Computed values

Compound & Symmetry & Method & Result \\
\hline
tetragonal AuCr$_{2}$V$_{3}$ & #123 & r2SCAN meta-GGA & μ$_{0M}$ 0.22 T; spin polarization at E$_{F}$ 72 % \\
tetragonal Cr$_{5}$Rh & #123 & r2SCAN meta-GGA & μ$_{0M}$ 0.46 T; spin polarization at E$_{F}$ 84 % \\
monoclinic AgBa$_{8}$Ni$_{2}$ & #12 & r2SCAN meta-GGA & μ$_{0M}$ 0.011 T; spin polarization at E$_{F}$ 4 % \\
orthorhombic Cr$_{2}$Ni$_{5}$Rh & #71 & r2SCAN meta-GGA & μ$_{0M}$ 0.44 T; spin polarization at E$_{F}$ -17 % \\
hexagonal Ga$_{3}$Y$_{5}$ & #193 & r2SCAN meta-GGA & μ$_{0M}$ 0.049 T; spin polarization at E$_{F}$ -1 % \\
monoclinic CuEuH$_{4}$K & #11 & r2SCAN meta-GGA & μ$_{0M}$ 0.75 T \\
tetragonal AlGeMn$_{6}$ & #123 & r2SCAN meta-GGA & μ$_{0M}$ 0.022 T; spin polarization at E$_{F}$ -8 % \\
MnPaTiO6 & C2/c & r²SCAN+U & μ$_{0M}$ 0.43 T \\
Y12Cu6Bi & Im-3 & r2SCAN meta-GGA & μ$_{0M}$ 0.028 T; spin polarization at E$_{F}$ 27 % \\
tetragonal F$_{8}$Na$_{2}$NpSr & #119 & r2SCAN meta-GGA & μ$_{0M}$ 0.20 T \\
orthorhombic H$_{8}$PaSr$_{2}$ & #71 & r2SCAN meta-GGA & μ$_{0M}$ 0.091 T; spin polarization at E$_{F}$ 100 % \\
CuFeCr4Se4S4 & F-43m & r2SCAN meta-GGA & μ$_{0M}$ 0.31 T \\
monoclinic Ce$_{4}$Ge$_{6}$Mg$_{7}$ & #12 & r2SCAN meta-GGA & μ$_{0M}$ 0.16 T \\
trigonal AsIrMnO$_{6}$ & #163 & r²SCAN+U & μ$_{0M}$ 0.36 T; spin polarization at E$_{F}$ 100 % \\
Ni9IrGe2 & P4/mmm & r2SCAN meta-GGA & μ$_{0M}$ 0.38 T; spin polarization at E$_{F}$ -50 % \\
tetragonal Ge$_{4}$NiRh$_{3}$Y$_{2}$ & #115 & r2SCAN meta-GGA & μ$_{0M}$ 0.033 T; spin polarization at E$_{F}$ 2 % \\
tetragonal Ba$_{3}$In$_{2}$ & #96 & r2SCAN meta-GGA & μ$_{0M}$ 0.027 T; spin polarization at E$_{F}$ 29 % \\
monoclinic CsO$_{7}$P$_{2}$Ru & #5 & r2SCAN meta-GGA & μ$_{0M}$ 0.061 T \\
orthorhombic B$_{2}$NpRhRu$_{2}$ & #65 & r2SCAN meta-GGA & μ$_{0M}$ 0.51 T; spin polarization at E$_{F}$ 60 % \\
triclinic CuGe$_{4}$O$_{12}$Y$_{2}$ & #2 & r2SCAN meta-GGA & μ$_{0M}$ 0.046 T \\
NpSnCl6 & R-3 & r²SCAN+rVV10 & μ$_{0M}$ 0.15 T \\
cubic CoHfIrTi & #216 & r2SCAN meta-GGA & μ$_{0M}$ 0.33 T; spin polarization at E$_{F}$ 69 % \\
orthorhombic Mo$_{2}$NiPt & #25 & r2SCAN meta-GGA & μ$_{0M}$ 0.057 T; spin polarization at E$_{F}$ -7 % \\
cubic CoMo$_{3}$NPt & #198 & r2SCAN meta-GGA & μ$_{0M}$ 0.24 T; spin polarization at E$_{F}$ -26 % \\